DFT results

* Ba2AlTaO6 in Fm-3m: MACE-MPA-0 (machine-learned potential) lowest optical phonon at the zone centre (negative if imaginary) 132.9 cm⁻¹
* KLiSnN2 in P-4m2, -1% equibiaxial strain in (100): PET-OMat-S (machine-learned potential) lowest optical phonon at the zone centre (negative if imaginary) 90.27 cm⁻¹
* beta-Sn in I41/amd, -0.8% biaxial strain in the (001) plane: PET-OMAD-S (machine-learned potential) lowest optical phonon at the zone centre (negative if imaginary) 43.03 cm⁻¹
* ZrTiNb2N4 in I-4m2: PET-MAD-S 1.6 (machine-learned potential) lowest optical phonon at the zone centre (negative if imaginary) -142.2 cm⁻¹
* WGeSi in I4mm: PET-OMAD-S (machine-learned potential) lowest optical phonon at the zone centre (negative if imaginary) 183.7 cm⁻¹
* BaPd2Bi2 in P4/mmm: PET-OMat-S (machine-learned potential) lowest optical phonon at the zone centre (negative if imaginary) 11.91 cm⁻¹
* YSc4InN6 in Cm, [010], [001] shear strain component = +1.2%: DFT (PBEsol) lowest optical phonon at the zone centre (negative if imaginary) 119.4 cm⁻¹
* HfNb2C in P63/mmc: PET-OMat-S (machine-learned potential) lowest optical phonon at the zone centre (negative if imaginary) 28.81 cm⁻¹
* TiWN in P4/nmm: DFT (PBEsol) lowest optical phonon at the zone centre (negative if imaginary) 63.93 cm⁻¹
* anti-CdI2-type Ag2F, +1% axial strain in the [1-100] direction: DFT (PBEsol) lowest optical phonon at the zone centre (negative if imaginary) 80.41 cm⁻¹, electron-phonon coupling constant λ 0.279, electrons' mean free path at 300 K 16.30 nm
* ZrHg3 in Pm-3m: DFT-LDA lowest optical phonon at the zone centre (negative if imaginary) 61.34 cm⁻¹
* TaNb2 in I4/mmm: DFT (PBEsol) lowest optical phonon at the zone centre (negative if imaginary) 152.4 cm⁻¹, resistivity from phonons at 300 K (in the basal plane) 16.75 μΩ cm, resistivity from phonons at 300 K (along c) 20.26 μΩ cm, electron-phonon coupling constant λ 1.130, electrons' mean free path at 300 K 2.889 nm
* Ti2PtAl in P4/mmm: DFT (PBEsol) lowest optical phonon at the zone centre (negative if imaginary) 129.6 cm⁻¹
* wurtzite MgTe: DFT (PBE) lowest optical phonon at the zone centre (negative if imaginary) 39.32 cm⁻¹, mean electronic relative permittivity 5.481, long-wavelength refractive index (mean over directions) 2.341, birefringence (extraordinary less ordinary index) 0.024
* AlNiBN in P4/nmm: r2SCAN meta-GGA lowest optical phonon at the zone centre (negative if imaginary) -319.4 cm⁻¹
* In2AlP2Sb in P3m1: DFT (PBEsol) lowest optical phonon at the zone centre (negative if imaginary) 34.97 cm⁻¹
* B20 CoSi, +3.6% equibiaxial strain in (001): DFT (PBEsol) lowest optical phonon at the zone centre (negative if imaginary) 164.4 cm⁻¹
* L12 LuPt3: PET-OMat-S (machine-learned potential) lowest optical phonon at the zone centre (negative if imaginary) 115.6 cm⁻¹
* hcp Re in P63/mmc: r2SCAN meta-GGA lowest optical phonon at the zone centre (negative if imaginary) 33.26 cm⁻¹
* ordered AlAs0.5Sb0.5 in P-4m2: PET-OMat-S (machine-learned potential) lowest optical phonon at the zone centre (negative if imaginary) 77.27 cm⁻¹
* α-WC: r2SCAN meta-GGA lowest optical phonon at the zone centre (negative if imaginary) 568.9 cm⁻¹, resistivity from phonons at 300 K (in the basal plane) 12.92 μΩ cm, resistivity from phonons at 300 K (along c) 12.65 μΩ cm, electron-phonon coupling constant λ 0.159, electrons' mean free path at 300 K 25.12 nm [lab value: resistivity = 19 μΩ cm, resistivity = 19.2 μΩ cm (printed as conductivity)]
* K2NiO2 in I4/mmm, -1% equibiaxial strain in (001): DFT (PBEsol) lowest optical phonon at the zone centre (negative if imaginary) 92.15 cm⁻¹
* AlAs, +0.75% equibiaxial strain in (110): DFT (PBEsol) lowest optical phonon at the zone centre (negative if imaginary) 348.4 cm⁻¹
* ScGaAlN3 in P3m1: MACE-MPA-0 (machine-learned potential) lowest optical phonon at the zone centre (negative if imaginary) 111.9 cm⁻¹
* TiW3Al2C2 in P3m1: DFT (PBEsol) lowest optical phonon at the zone centre (negative if imaginary) 65.16 cm⁻¹, resistivity from phonons at 300 K (in the basal plane) 20.60 μΩ cm, resistivity from phonons at 300 K (along c) 162.2 μΩ cm, electron-phonon coupling constant λ 0.384, electrons' mean free path at 300 K 5.920 nm
* layered LiCoO2 in R-3m, -1.5% biaxial strain in the (0001) plane: RPBE lowest optical phonon at the zone centre (negative if imaginary) 256.5 cm⁻¹
* KTaO3 in Pm-3m, -2% biaxial strain in the (001) plane: DFT (PBEsol) (remark: doubtful) lowest optical phonon at the zone centre (negative if imaginary) -143.1 cm⁻¹
* B2 PdCu in Pm-3m, +2% strain along the [110] axis, no transverse cell relaxation: MACE-MPA-0 (machine-learned potential) lowest optical phonon at the zone centre (negative if imaginary) 179.2 cm⁻¹
* ordered Mg0.75Hg0.25F2 in Pmmm: SevenNet-l3i5+D3(BJ) (machine-learned potential) lowest optical phonon at the zone centre (negative if imaginary) -60.87 cm⁻¹
* PtCd4 in P4/nbm: MACE-MPA-0 (machine-learned potential) lowest optical phonon at the zone centre (negative if imaginary) 32.84 cm⁻¹
* AlBP2 in P-4m2, at 20 GPa: DFT (PBEsol) lowest optical phonon at the zone centre (negative if imaginary) 123.0 cm⁻¹
* W2Al3 in I4/mmm: r2SCAN meta-GGA lowest optical phonon at the zone centre (negative if imaginary) 111.8 cm⁻¹